DFT results

formula & symmetry & functional & unit cell volume [Å³] & number of formula units Z \\
\hline
tetragonal Ge₂LaNi₂ & I4/mmm & PBEsol & 168.8 & 2 \\